Calculated properties

Calculations on AsCl5 in Pmmn with r²SCANh yield a unit cell volume of 361.4 Å³ and a number of atoms in the cell of 12.
Calculations on reidite (ZrSiO4) with PET-OMat-S (machine-learned potential) yield a unit-cell volume of 241.7 Å³ and a number of atoms in the cell of 24.